Simulation summary

Crystal  Space group  Method  Cell volume V (Z = 4) [Å³]
orthorhombic Y<sub>3</sub>Si  Pnma  r²SCAN  449.1